Simulation summary

Calculations on Au2 Co2 Se5 (space group No. 6) with a learned potential, harmonic, on a structure that the potential relaxed and DFT didn't yield a lowest zone-center optical phonon frequency (MLIP, imaginary shown as negative) of -5 cm^-1, a maximum phonon frequency at Γ from a machine-learned interatomic potential (no NAC) of 286 cm^-1, a MLIP-predicted frequency of the softest cell-doubling mode (negative for an unstable mode) of -14 cm^-1, a MLIP minimum phonon frequency ω_min (negative if imaginary, otherwise 0) of -14 cm^-1 and a highest phonon frequency from a machine-learned interatomic potential of 290 cm^-1.
Calculations on FeZrF7 (space group Immm) with PET-OMat, harmonic, on a structure that the potential relaxed and DFT didn't yield a lowest zone-center optical phonon frequency (MLIP, imaginary shown as negative) of 70 cm^-1, a maximum phonon frequency at Γ from a machine-learned interatomic potential (no NAC) of 616 cm^-1, a MLIP-predicted frequency of the softest cell-doubling mode (negative for an unstable mode) of 46 cm^-1, a MLIP minimum phonon frequency ω_min (negative if imaginary, otherwise 0) of 0 cm^-1, a highest phonon frequency from a machine-learned interatomic potential of 639 cm^-1 and a first moment of the normalised phonon DOS from a machine-learned potential of 286 cm^-1.
Calculations on Cl1 N1 Si1 (space group No. 29) (element: N) with a learned potential, harmonic, on a structure that the potential relaxed and DFT didn't yield a lowest zone-center optical phonon frequency (MLIP, imaginary shown as negative) of 85 cm^-1, a maximum phonon frequency at Γ from a machine-learned interatomic potential (no NAC) of 1015 cm^-1, a MLIP-predicted frequency of the softest cell-doubling mode (negative for an unstable mode) of 20 cm^-1, a MLIP minimum phonon frequency ω_min (negative if imaginary, otherwise 0) of 0 cm^-1, a highest phonon frequency from a machine-learned interatomic potential of 1077 cm^-1 and a first moment of the normalised phonon DOS from a machine-learned potential of 473 cm^-1.